Simulation summary

TiAg (P4/nmm) by DFT (LDA) → volume of the unit cell (4 atoms) 64.07 Å³, volume per atom 16.02 Å³